Within DFT (r2SCAN), BiSnSbO6 (P312) is found to have a mean Bader basin volume (Bi) of 18.2 Å³, a mean Bader basin volume (Sn) of 10.0 Å³, a mean Bader basin volume (Sb) of 9.0 Å³ and a mean Bader basin volume (O) of 14.4 Å³.
K2MgB4N4H20 (I41/a) was studied in DFT (r2SCAN), where its mean Bader basin volume (K) equals 21.5 Å³, its mean Bader basin volume (Mg) equals 5.6 Å³, its mean Bader basin volume (B) equals 3.1 Å³, its mean Bader basin volume (N) equals 17.0 Å³ and its mean Bader basin volume (H) equals 8.8 Å³.
Ga1 N1 Sc2 Zr1 (P4/mmm, #123) was studied in DFT (r2SCAN), where its mean Bader basin volume (Sc) equals 11.5 Å³, its mean Bader basin volume (Zr) equals 16.6 Å³, its mean Bader basin volume (Ga) equals 31.2 Å³ and its mean Bader basin volume (N) equals 13.3 Å³.
Within r²SCAN+U+rVV10, CeMnBr6 (P-31m) is found to have a mean Bader basin volume (Ce) of 18.8 Å³, a mean Bader basin volume (Mn) of 12.1 Å³ and a mean Bader basin volume (Br) of 38.1 Å³.
Within r²SCAN+rVV10, C15H14FeO4 (Cc) is found to have a mean Bader basin volume (Fe) of 10.3 Å³, a mean Bader basin volume (H) of 6.4 Å³, a mean Bader basin volume (C) of 9.1 Å³ and a mean Bader basin volume (O) of 15.9 Å³.
Ba1 Mg12 (I4/mmm, #139) was studied in DFT (r2SCAN), where its mean Bader basin volume (Ba) equals 31.4 Å³ and its mean Bader basin volume (Mg) equals 20.5 Å³.
Ge4 Y5 (Cmce, #64) was studied in DFT (r2SCAN), where its mean Bader basin volume (Y) equals 17.0 Å³ and its mean Bader basin volume (Ge) equals 33.6 Å³.
Ir2 Sb3 Sr3 (Cmcm, #63) was studied in r²SCAN+rVV10, where its mean Bader basin volume (Sr) equals 19.6 Å³, its mean Bader basin volume (Ir) equals 28.9 Å³ and its mean Bader basin volume (Sb) equals 31.2 Å³.
Ir1 La1 P2 (R-3m, #166) was studied in DFT (r2SCAN), where its mean Bader basin volume (La) equals 20.3 Å³, its mean Bader basin volume (Ir) equals 18.8 Å³ and its mean Bader basin volume (P) equals 17.9 Å³.
Within DFT (r2SCAN), Ir1 Sc1 Zn1 (Cmcm, #63) is found to have a mean Bader basin volume (Sc) of 10.8 Å³, a mean Bader basin volume (Ir) of 25.5 Å³ and a mean Bader basin volume (Zn) of 13.8 Å³.
Within r²SCAN+rVV10, Bi4 Ti1 (Ibam, #72) is found to have a mean Bader basin volume (Ti) of 12.4 Å³ and a mean Bader basin volume (Bi) of 32.5 Å³.
Within DFT (r2SCAN), Al5 Fe2 La1 (Immm, #71) is found to have a mean Bader basin volume (La) of 22.8 Å³, a mean Bader basin volume (Fe) of 27.8 Å³ and a mean Bader basin volume (Al) of 12.5 Å³.
O3 Tl4 (P2_1/m, #11) was studied in r²SCAN+rVV10, where its mean Bader basin volume (Tl) equals 24.0 Å³ and its mean Bader basin volume (O) equals 12.9 Å³.
Within r²SCAN+rVV10, Al1 Cu2 Ge1 Te4 (I-42m, #121) is found to have a mean Bader basin volume (Cu) of 16.9 Å³, a mean Bader basin volume (Al) of 8.8 Å³, a mean Bader basin volume (Ge) of 23.5 Å³ and a mean Bader basin volume (Te) of 39.2 Å³.
Br12 Sn3 Tl5 (P-62m, #189) was studied in r²SCAN+rVV10, where its mean Bader basin volume (Tl) equals 31.0 Å³, its mean Bader basin volume (Sn) equals 22.1 Å³ and its mean Bader basin volume (Br) equals 36.8 Å³.
Within DFT (r2SCAN), Ge1 Mn1 Pd6 (P4/mmm, #123) is found to have a mean Bader basin volume (Mn) of 10.9 Å³, a mean Bader basin volume (Pd) of 15.7 Å³ and a mean Bader basin volume (Ge) of 13.4 Å³.